DFT results

Q: What does GGA-PBEsol give for Cd3ZnSe2Te2 [R3m]?
A: The volume per atom is 29.6 A^3/atom.

Q: What does GGA-PBEsol give for TiNiGe [Pnma, orthorhombic]?
A: The volume per atom is 13.5 A^3/atom.

Q: What does r²SCAN give for AuScSnS₃ [Cmcm, orthorhombic]?
A: The volume per atom is 22.4 A^3/atom.

Task: estimate the GGA-PBEsol result for ZrNiSi [Pnma, orthorhombic].
Answer: volume per atom 14.6 A^3/atom

Task: estimate the r²SCAN result for BaSn₂O₃ [C2/c, monoclinic].
Answer: volume per atom 20.9 A^3/atom

Task: estimate the GGA-PBEsol result for CoIrPt₄ [C2/m, monoclinic].
Answer: volume per atom 14.2 A^3/atom

Task: estimate the r2SCAN+rVV10 result for indium(III) iodide [C2/c, monoclinic].
Answer: volume per atom 45.4 A^3/atom

Q: What does r2SCAN+rVV10 give for BiSn3Te4 [R-3m]?
A: The volume per atom is 31.8 A^3/atom.

Task: estimate the r2SCAN+rVV10 result for a random alloy of HgTe0.371S0.629 [F-43m].
Answer: volume per atom 28.6 A^3/atom

Task: estimate the r²SCAN result for Ru₄CoIr₇ [C2, monoclinic].
Answer: volume per atom 13.7 A^3/atom

Task: estimate the PET-MAD-S 1.6 (machine-learned potential) result for Sc₃ZnAlIn [I4/mmm, tetragonal].
Answer: volume per atom 20.1 A^3/atom

Q: What does r²SCAN give for AuSbTeO6 [P-31c]?
A: The volume per atom is 13.9 A^3/atom.

Q: What does r²SCAN give for Sn5Te6 [R-3m]?
A: The volume per atom is 32.7 A^3/atom.

Q: What does HSE give for Heusler HfNi2Al [Fm-3m]?
A: The volume per atom is 13.9 A^3/atom.

Task: estimate the r²SCAN result for Mg₂Pd₂Al [Immm, orthorhombic].
Answer: volume per atom 17.3 A^3/atom

Task: estimate the r²SCAN result for Ca₂ThS₄ [Cmmm, orthorhombic] (under uniaxial strain of -3% in the [001] direction).
Answer: volume per atom 27.1 A^3/atom